PET-OMAD-S (machine-learned potential) gives SnCuO2 in P4/nmm a volume of the unit cell (8 atoms) of 126.8 Å³.

r2SCAN gives Ag1 As1 Pt1 in F4̄3m a volume of the conventional unit cell of 230.6 Å³ and a number of atoms in the cell of 12.

r2SCAN predicts that La2Pd9Ag in P4/mmm has a unit cell volume (Z = 1) of 210.8 Å³.

PET-OMat-S (machine-learned potential) predicts that Ag1 Cl6 K2 Lu1 in Fm3̄m has a unit-cell volume (Z = 4) of 1189 Å³.

r2SCAN predicts that Cs1 Na2 P1 in Pmmn has a unit cell volume of 255.7 Å³ and a number of formula units Z of 2.

PET-OMAD-S (machine-learned potential) predicts that Au1 Sn1 Zr1 in Pnma has a unit cell volume (12 atoms) of 241.1 Å³.

BEEF-vdW predicts that Zr2TaSe4Te2 in P3m1 has a unit cell volume of 250.4 Å³ and a number of formula units Z of 1.

PBE predicts that C2 Hf2 Ta1 V1 in Cm has a volume of the unit cell of 173.8 Å³, a number of atoms in the cell of 12 and a volume per atom of 14.49 Å³.

r2SCAN predicts that F12 Os1 Rb6 in R3̄ has a unit cell volume (hexagonal axes, Z = 3) of 1387 Å³ and a volume per atom of 24.33 Å³.

LDA predicts that BiTaS4 in C2/m has a cell volume V of 261.2 Å³ and a number of atoms in the cell of 12.

MACE-MPA-0 (machine-learned potential) predicts that B2 ZrRu has a unit-cell volume of 35.21 Å³, a number of formula units Z of 1 and a volume per atom of 17.60 Å³.

SevenNet-l3i5 (machine-learned potential) predicts that neodymium cuprate (Nd₂CuO₄) in I4/mmm has a conventional cell volume of 194.8 Å³ and a number of atoms in the cell of 14.

r2SCAN+rVV10 gives Ac5 Ba1 Te8 in I4̄ a cell volume (Z = 2) of 1002 Å³.

r2SCAN gives Cu1 Ir1 Mn1 S4 in Imma a volume of the unit cell (Z = 4) of 474.9 Å³.

PET-OMat-S (machine-learned potential) gives Au1 Ga3 Sc3 Si2 in P6̄2m a cell volume of 160.1 Å³, a number of formula units Z of 1 and a volume per atom of 17.79 Å³.

rev-vdW-DF2 predicts that rock-salt cadmium(II) oxide has a unit-cell volume (8 atoms) of 106.7 Å³.

PBEsol predicts that Co1 Cu8 in Immm has a unit cell volume of 201.6 Å³ and a number of atoms in the cell of 18.

PBEsol gives Ge1 Ir2 Si1 in Pmn2₁ a cell volume of 117.7 Å³ and a number of atoms in the cell of 8.

PBE predicts that Zn2Cd2Se3Te in Pmm2 has a unit cell volume of 224.2 Å³ and a number of formula units Z of 1.

r2SCANh gives I1 La1 O4 Sb2 in P4/mmm a unit cell volume of 146.0 Å³, a number of atoms in the cell of 8 and a volume per atom of 18.25 Å³.

PBEsol predicts that Al1 As1 P1 Sc1 in R3m has a unit cell volume (hexagonal axes) of 577.4 Å³ and a number of atoms in the cell of 24.

r2SCAN gives Al1 La1 Si2 in P3̄m1 a cell volume V of 173.9 Å³ and a number of formula units Z of 2.

PBE predicts that tetragonal rutile stannic oxide has a unit-cell volume of 75.52 Å³, a number of atoms in the cell of 6 and a volume per atom of 12.59 Å³.

r2SCAN gives Cu2Ga2Al in P-3m1 a cell volume V of 73.75 Å³ and a number of formula units Z of 1.

r2SCAN+SOC gives TaNb4 in I4/m a volume of the conventional unit cell of 180.0 Å³, a number of atoms in the cell of 10 and a volume per atom of 18.00 Å³.

r2SCAN gives Ga1 Re3 in Pm3̄n a conventional cell volume (8 atoms) of 116.7 Å³.

PET-MAD-S 1.6 (machine-learned potential) predicts that Ag1 Ca8 Pd3 in P422 has a unit cell volume (Z = 1) of 341.7 Å³ and a volume per atom of 28.48 Å³.

LDA predicts that Nb2RuZn in P4/mmm has a conventional cell volume of 61.25 Å³ and a number of atoms in the cell of 4.

PET-MAD-S 1.6 (machine-learned potential) predicts that As1 In2 Sb1 in P4̄m2 has a unit-cell volume (4 atoms) of 126.3 Å³ and a volume per atom of 31.57 Å³.

r2SCAN+rVV10 gives cadmium(II) hydroxide (Cd(OH)₂) in P3̄m1 a cell volume of 48.50 Å³ and a number of formula units Z of 1.

r2SCAN gives BaAg2Pd in Cmcm a unit cell volume of 398.9 Å³ and a number of atoms in the cell of 16.

PBEsol predicts that Ge1 H6 Rb2 Si1 in Pm has a unit-cell volume of 172.4 Å³ and a number of formula units Z of 1.